Calculations on F5FrHg [Imma] with r2SCAN yield a bare plasma frequency ωpl of 0.80 eV, an rms Fermi velocity ⟨v_F²⟩^(1/2) of 1.12 ×10⁵ m/s, an interconnect figure of merit ρλ of 95.2 ×10⁻¹⁶ Ω m², a smallest principal plasma frequency of 0.52 eV, a ħω_p (max) of 1.16 eV and a best-axis ρλ of 50.2 ×10⁻¹⁶ Ω m².

With r2SCAN+rVV10, we obtain for Ca2PSr [R-3m] a bare plasma frequency ωpl of 1.80 eV, an rms Fermi velocity ⟨v_F²⟩^(1/2) of 3.90 ×10⁵ m/s, an interconnect figure of merit ρλ of 62.2 ×10⁻¹⁶ Ω m², a smallest principal plasma frequency of 1.62 eV, a ħω_p (max) of 1.88 eV and a best-axis ρλ of 56.3 ×10⁻¹⁶ Ω m².